DFT results

Formula & Symmetry & Functional & Calculated G0W0 band gap [eV] & lab value \\
\hline
wurtsalt ZnZrN2 & - & G₀W₀@r2SCAN & 3.16 & - \\
zinc-blende GaAs & F-43m & G₀W₀@r2SCAN & 1.44 & band gap = 1.42 eV (300 K, bulk) \\